DFT results

With DFT-r2SCAN, we obtain for Fe3Ni2 (P4/mmm) a lattice constant a of 2.506 Å, a lattice constant c of 18.04 Å, a density of 8.351 g/cm³, a mean distance to the nearest neighbour of 2.502 Å, a shortest distance from Fe to its first shell of neighbours of 2.499 Å and a longest distance from Fe to its first shell of neighbours of 2.630 Å.

With DFT-r2SCAN, we obtain for the Sc_Nb defect in Nb3Te4 (P6_3/m) (16.7% Sc doping) a lattice constant a of 10.96 Å, a lattice constant c of 3.742 Å, a mean distance from the doped site to its 8 nearest neighbours of 3.034 Å and a change in volume per atom of 2.815 %.

With DFT-r2SCAN, we obtain for Ti7VC4 (R3m) a lattice constant a of 6.040 Å and a lattice constant c of 14.86 Å.

With DFT-HSE06, we obtain for zinc-blende BP (F-43m) a lattice constant a of 4.524 Å. As measured, BP (F-43m) has a = 4.54 Å (cubic).

Calculations on the Ge_Al defect in LaCo4Al (P-6m2) (1-in-6 replacement) with DFT-r2SCAN yield a lattice constant a of 5.235 Å, a lattice constant c of 3.841 Å, a mean distance from the doped site to its 6 nearest neighbours of 2.457 Å and a change in volume per atom of 0.249 %.

With DFT-r2SCAN, we obtain for BaPtN (P4_2/mmc) a lattice constant a of 3.862 Å, a lattice constant c of 8.434 Å, a density of 9.148 g/cm³, a mean distance to the nearest neighbour of 2.240 Å, a shortest distance from N to its first shell of neighbours of 1.931 Å and a longest distance from N to its first shell of neighbours of 1.931 Å.

With DFT-r2SCAN, we obtain for AlB2-type tungsten diboride a lattice constant a of 3.007 Å, a lattice constant c of 3.349 Å, a density of 13.01 g/cm³ and a mean distance to the nearest neighbour of 1.962 Å. Measurements on it find a = 3.02, c = 3.05 Å (AlB2 type). Measurements on WB2 (hexagonal) find a density of 12.75 g/cm³.

Calculations on the Sb_Si defect (site 2 of 5) in W3Mo2Si10 (I4/mmm) (5% Sb doping) with DFT-r2SCAN yield a lattice constant a of 3.233 Å, a lattice constant c of 39.42 Å, a mean distance from the doped site to its 10 nearest neighbours of 2.716 Å and a change in volume per atom of 2.495 %.

Calculations on HgSiS (P3m1) with rev-vdW-DF2 yield a lattice constant a of 3.310 Å, a lattice constant c of 7.427 Å, a density of 6.144 g/cm³ and a mean distance to the nearest neighbour of 2.654 Å.

With DFT-PBEsol, we obtain for the Bi_Te defect (site 2 of 3) in Pb6SSe2Te3 (P1) (1-in-6 replacement) a lattice constant a of 4.384 Å, a lattice constant b of 7.618 Å, a lattice constant c of 11.71 Å, a mean distance from the doped site to its 6 nearest neighbours of 3.158 Å and a change in volume per atom of -0.740 %.

Calculations on Pb substituting for Ga (site 2 of 3) in ScIn2Ga3N6 (P3m1) (16.7% Pb) with DFT-r2SCAN yield a lattice constant a of 3.398 Å, a lattice constant c of 16.67 Å, a mean distance from the doped site to its 4 nearest neighbours of 2.304 Å and a change in volume per atom of 4.694 %.

Calculations on monoclinic barium orthotitanate with DFT-r2SCAN yield a lattice constant a of 6.149 Å, a lattice constant b of 7.682 Å, a lattice constant c of 11.87 Å and a β of the conventional cell of 117.4 °.

With DFT-r2SCAN, we obtain for the Sb_B defect in c-boron nitride (1-in-27 replacement) a lattice constant a of 3.684 Å, a mean distance from the doped site to its 4 nearest neighbours of 1.968 Å and a change in volume per atom of 6.298 %.

With DFT-PBEsol, we obtain for Sc4TeSe (P21/m) a lattice constant a of 6.189 Å, a lattice constant b of 5.705 Å and a lattice constant c of 7.569 Å.

With DFT-r2SCAN, we obtain for Ag2Al2Se3Te (C2) a lattice constant a of 12.64 Å, a lattice constant b of 6.038 Å, a lattice constant c of 6.158 Å and a β of the conventional cell of 117.6 °.

With DFT-r2SCAN, we obtain for VTiTaC3 (C2) a lattice constant a of 5.301 Å, a lattice constant b of 9.148 Å, a lattice constant c of 3.061 Å, a density of 8.652 g/cm³, a mean distance to the nearest neighbour of 2.138 Å and a mean distance from V to its 6 nearest neighbours of 2.146 Å.